First-principles data

* Cr1 Ni5 (Cmmm, No. 65), using the WNi5 cell parameters: MACE-MPA-0 (machine-learned potential) lowest zone-center optical phonon frequency (negative if imaginary) 146.7 cm⁻¹
* Cs1 F4 Ti1 (P4/nmm, No. 129), at T = 300 K: r2SCAN+U κ_lat (a axis) 1.6 W/(m·K), b-axis lattice thermal conductivity 1.6 W/(m·K), lattice part of the thermal conductivity along c 0.65 W/(m·K)
* ytterbium disilicide (I41/amd, No. 141): r2SCAN shear modulus 41.9 GPa, Young's modulus 105 GPa, negative ratio of transverse to axial strain 0.25, ρ 6.75 g/cm^3, bulk modulus of elasticity 62.0 GPa, universal elastic anisotropy index 0.73 [experiment: YbSi2 (phase not stated): density = 7.54 g/cm³ (X-ray density)]
* Ba23 O30 Sr6 Zn1 (P1, No. 1): PBE0 formation enthalpy -2.57 eV per atom
* Mg2Zn2STe3 (Pmm2): HSE06 volume per atom 28.6 Å³/atom
* scandium triiodide (R-3, No. 148), Mg substitutional on Sc (Mg_Sc), growth conditions most conducive to defect formation: r2SCAN+rVV10 with HSE06 band edges (remark: further charges may be stable) formation energy E_f of the defect with charge 0 for a Fermi level at the top of the valence band 1.74 eV, formation energy E_f of the defect with charge -1 for a Fermi level at the top of the valence band 2.40 eV
* C2 Cr1 Sc2 (C2/m, No. 12): r2SCAN formation enthalpy -0.44 eV per atom
* Ba1 In2 (Imma, No. 74): HSE06+SOC σ_cc/τ at zero doping and T = 300 K 80 ×10¹⁸ per Ω m s, σ_cc/τ at zero doping and T = 600 K 80 ×10¹⁸ per Ω m s, σ_cc/τ at zero doping and T = 900 K 81 ×10¹⁸ per Ω m s
* double perovskite Pb2MgTeO6 (R-3, No. 148): r2SCAN ⟨q_Bader⟩(Pb) 1.44 e, ⟨q_Bader⟩(Mg) 1.78 e, ⟨q_Bader⟩(Te) 3.45 e, ⟨q_Bader⟩(O) -1.35 e
* Al3 Ba1 Br12 (R3c, No. 161): r2SCAN+rVV10 ⟨q_Bader⟩(Ba) 1.57 e, ⟨q_Bader⟩(Al) 2.36 e, ⟨q_Bader⟩(Br) -0.72 e
* ordered HgS0.25Te0.75 (P-43m, No. 215): PBE0 computed smallest valence-to-conduction band gap at the same k-point 0.445 eV
* WSi2 on Si(001), with segregated Ge: r2SCAN with HSE06 band edges (remark: this method failed its lab check) n-SBH 0.60 eV, p-SBH 0.52 eV
* C5H6BiCl4N (Cc, No. 9): r2SCAN+rVV10 and r2SCAN Fröhlich coupling constant α for holes 5.48, binding energy of the hole polaron 140 meV, average LO phonon energy 23 meV
* Br5 Cl1 Tl2 V1 (I4mm, No. 107): r2SCAN+U+rVV10 average electron effective mass 2.30 m₀
* Ca1 Ga4 Mg1 (P-6m2, No. 187): r2SCAN DOS(E_F) 0.20 per eV per atom
* O6 Sn2 Zr1 (P-31m, No. 162), positive charge carriers (holes): r2SCAN+SOC Seebeck coefficient at 300 K and a carrier concentration of 1e+18 cm⁻³ 761 uV/K, Seebeck coefficient at 300 K and a carrier concentration of 1e+19 cm⁻³ 563 uV/K, Seebeck coefficient at 300 K and a carrier concentration of 1e+20 cm⁻³ 366 uV/K, Seebeck coefficient at 300 K and a carrier concentration of 1e+21 cm⁻³ 180 uV/K
* Ba3Ag2In9 (Immm): r2SCAN zz component of the Ag electric-field-gradient tensor in its principal axis system -1.56 ×10²¹ V/m², asymmetry parameter of the electric field gradient at Ag 0.32
* Lu1 Ni2 Si2 (I4/mmm, No. 139): PBEsol volume per atom 14.1 Å³/atom
* Sc3As (Cmcm): r2SCAN product of resistivity and electron mean free path along the least favourable axis 83.0 ×10⁻¹⁶ Ω m²
* Cs1 Eu1 Mn1 O3 (Cmcm, No. 63): r2SCAN+U maximum integrated spin magnetization within an atomic sphere 6.10 Bohr magnetons, energy of the lowest competing magnetic order relative to the lowest altermagnetic order -24 meV per magnetic atom
* pyrochlore Ho2V2O7: HSE06 (remark: 4f moments left out) largest atom-resolved magnetic moment 0.82 Bohr magnetons, μ_0M 0.19 T, energy of the lowest non-ferromagnetic order relative to the ferromagnetic state 5 meV per magnetic atom
* Hf3TiPt2N (Immm): r2SCAN product of resistivity and electron mean free path along the least favourable axis 76.1 ×10⁻¹⁶ Ω m²
* Gd2Sn0.5Ru1.5O7 (Fd-3m), random alloy: r2SCAN enthalpy of mixing 9.3 meV atom⁻¹, solid-solution interaction parameter W 0.272 eV per shared site, ρ 7.76 g/cm^3, relative volume deviation from Vegard's law 0.1 %
* tetragonal potassium azide (I4/mcm, No. 140): r2SCAN+rVV10, without spin-orbit coupling, averaged at 300 K, over all directions mean hole effective mass m_h* 1.82 m₀
* Sn1 Te1 Zr6 (Pm-3, No. 200): r2SCAN zz component of the Zr electric-field-gradient tensor in its principal axis system 7.97 ×10²¹ V/m², asymmetry parameter of the electric field gradient at Zr 0.80, Zr quadrupolar coupling constant C_Q (absolute value) 33.9 MHz, highest Zr NQR frequency 9.27 MHz, zz component of the Sn electric-field-gradient tensor in its principal axis system 0.00 ×10²¹ V/m², zz component of the Te electric-field-gradient tensor in its principal axis system 0.00 ×10²¹ V/m²
* CaSnVF6 (P-31c): r2SCAN+U magnetic moment 0.33 Bohr magnetons per atom
* PdSb2 (Pnnm), -1.2% uniaxial strain along [010]: HSE06 lowest zone-center optical phonon frequency (negative if imaginary) 71.35 cm⁻¹
* Mg1 Nb4 O10 (P1, No. 1): r2SCAN formation enthalpy -2.85 eV per atom
* GaAs(100) covered by ZrNi3: r2SCAN with HSE06 band edges (remark: this method failed its lab check) n-SBH 0.55 eV, p-SBH 0.67 eV
* F10 Sr1 Te2 (C2/c, No. 15), electrons in the conduction band: r2SCAN+SOC Seebeck coefficient at 900 K and a carrier concentration of 1e+18 cm⁻³ -719 uV/K, Seebeck coefficient at 900 K and a carrier concentration of 1e+19 cm⁻³ -520 uV/K, Seebeck coefficient at 900 K and a carrier concentration of 1e+20 cm⁻³ -323 uV/K, Seebeck coefficient at 900 K and a carrier concentration of 1e+21 cm⁻³ -132 uV/K
* Yb2Sn (P63/mmc): r2SCAN elastic constant C11 90.7 GPa, elastic constant C12 44.0 GPa, elastic constant C13 15.6 GPa, elastic constant C33 79.8 GPa, elastic constant C44 32.8 GPa
* perovskite gadolinium chromite: r2SCAN+U per-axis rms displacement of Gd atoms from equilibrium at 298 K 0.064 Å, per-axis rms displacement of Cr atoms from equilibrium at 298 K 0.053 Å, per-axis rms displacement of O atoms from equilibrium at 298 K 0.072 Å